Calculated properties

Crystal; Space group; System; Method; Remark; Result
orthorhombic Cu2MgSiS4; Pmn21, #31; Cu_i diffusion, ion charge: 1, path: the easiest; HSE06 on a learned potential's paths; -; diffusion energy barrier 0.16 eV
aluminum oxide Al2O3; -; migration of the O vacancy, θ-phase, +2 charge state; RPA+ on HSE06's orbitals; not checked against measurements; single-hop diffusion barrier at the second-shortest hop distance of 2.57 Å 2.07 eV